When LaRuBN (P4/nmm) is calculated with PBEsol+DMFT, the electronic specific heat coefficient Cel/T is 5.088 mJ/(mol K²). We ran PBEsol+DMFT on monoclinic sodium copper nickel selenide NaCuNiSe2 (Cm) and found that its electronic specific heat coefficient Cel/T is 15.105 mJ/(mol K²). When trigonal scandium niobium indium carbide ScNbInC (P-3m1) is calculated with PBEsol+DMFT, the electronic specific heat coefficient Cel/T is 4.820 mJ/(mol K²). We ran PBEsol+DMFT on tetragonal Rh-Ni-Au compound RhNi6Au (P4/mmm) and found that its electronic specific heat coefficient Cel/T is 74.480 mJ/(mol K²). When orthorhombic Sc-Ta-Fe compound Sc2TaFe2 (Cmmm) is calculated with PBEsol+DMFT, the electronic specific heat coefficient Cel/T is 8.875 mJ/(mol K²). We ran PBEsol+DMFT on Ti3S4Te2 (P-3m1) and found that its electronic specific heat coefficient Cel/T is 9.117 mJ/(mol K²). When tetragonal Nb-Zn-Ga compound NbZn2Ga (P4/mmm) (-2.25% uniaxial strain parallel to [100]) is calculated with PBEsol+DMFT, the electronic specific heat coefficient Cel/T is 2.260 mJ/(mol K²). When a (0001)-oriented film of Ni-Sn compound Ni2Sn3 (with a thickness of about 12 Å) is calculated with PBEsol+DMFT, the electronic specific heat coefficient Cel/T is 6.060 mJ/(mol K²). We ran PBEsol+DMFT on HfTiNbN3 (I4mm) and found that its electronic specific heat coefficient Cel/T is 5.352 mJ/(mol K²). We ran PBEsol+DMFT on trigonal Pd-Ni-Au-Sn compound PdNi6Au3Sn2 (P-3m1) and found that its electronic specific heat coefficient Cel/T is 27.11 mJ/(mol K²). When the (0001) surface plane of trigonal Rh-Pt compound Rh2Pt (P-3m1) (d_slab = 6.6 Å) is calculated with PBEsol+DMFT, the electronic specific heat coefficient Cel/T is 18.414 mJ/(mol K²). When MgMo2O4 (Fd-3m) (at 9 GPa) is calculated with PBEsol+DMFT, the electronic specific heat coefficient Cel/T is 3.948 mJ/(mol K²). When tetragonal Ru-Al compound RuAl (P4/mmm) is calculated with PBEsol+DMFT, the electronic specific heat coefficient Cel/T is 4.586 mJ/(mol K²). When MnP-type PdGe (Pnma) (at 7.5 GPa) is calculated with PBEsol+DMFT, the electronic specific heat coefficient Cel/T is 1.028 mJ/(mol K²). When orthorhombic Co-Ni-Pt compound CoNiPt2 (Pmmm) (3/3 superlattice) is calculated with PBEsol+DMFT, the electronic specific heat coefficient Cel/T is 49.52 mJ/(mol K²). We ran PBEsol+DMFT on rhombohedral Ba-Rh-Sn compound BaRh2Sn (R-3m) (-1.5% uniaxial strain parallel to [0001]) and found that its electronic specific heat coefficient Cel/T is 7.988 mJ/(mol K²). When rhombohedral Ba-Co-Ga compound Ba2CoGa (R3m) (+1% axial strain along [11-20] at fixed cross-section) is calculated with PBEsol+DMFT, the electronic specific heat coefficient Cel/T is 11.916 mJ/(mol K²). We ran PBEsol+DMFT on the (100) surface of Co2Zn2Ga (P4/mbm) (5.9 Å film) and found that its electronic specific heat coefficient Cel/T is 33.495 mJ/(mol K²). We ran PBEsol+DMFT on tetragonal barium vanadium manganese phosphide BaVMnP2 (I-4m2) ((001) in-plane biaxial strain of -2.25%) and found that its electronic specific heat coefficient Cel/T is 26.085 mJ/(mol K²). We ran PBEsol+DMFT on hexagonal Rh-Ni compound RhNi3 (P63/mmc) and found that its electronic specific heat coefficient Cel/T is 45.48 mJ/(mol K²). We ran PBEsol+DMFT on tetragonal Cr-Mn-Al compound CrMnAl2 (P4mm) and found that its electronic specific heat coefficient Cel/T is 4.132 mJ/(mol K²). When trigonal platinum palladium selenide Pt2PdSe6 (P-31m) is calculated with PBEsol+DMFT, the electronic specific heat coefficient Cel/T is 5.004 mJ/(mol K²). When trigonal barium titanium ruthenium oxide BaTiRuO6 (P-31m) (under an applied pressure of 3 GPa) is calculated with PBEsol+DMFT, the electronic specific heat coefficient Cel/T is 12.978 mJ/(mol K²). We ran PBEsol+DMFT on orthorhombic Nb-Au compound NbAu (Cmme) and found that its electronic specific heat coefficient Cel/T is 3.160 mJ/(mol K²).